formula & symmetry & functional & result \\
\hline
Fe$_{2}$Ga & Immm & r2SCAN & unit cell volume (Z = 2) 74.70 Å³ \\
sodium molybdate (Na$_{2}$MoO$_{4}$) & Pnma & r²SCAN+rVV10 & unit cell volume 416.6 Å³; number of atoms in the cell 28 \\
Sc$_{6}$NiPt$_{3}$Cu$_{6}$ & P-6 & PET-OMAD-S (machine-learned potential) & unit cell volume (16 atoms) 260.5 Å³ \\
CuSeS$_{3}$ & P2$_{1}$ & r²SCAN+rVV10 & unit cell volume (80 atoms) 1604 Å³ \\
LaRuB4 & Cmmm & r2SCAN & unit cell volume (24 atoms) 267.6 Å³ \\
CaLu$_{2}$Ru & P4/mmm & optB88-vdW & unit cell volume 104.4 Å³; number of formula units Z 1 \\
Pt$_{2}$Ag$_{13}$ & P-1 & r2SCAN & unit cell volume (15 atoms) 253.8 Å³ \\
LaHf$_{2}$Ga$_{2}$ & I4/mmm & PET-OMat-S (machine-learned potential) & unit cell volume (Z = 2) 234.2 Å³ \\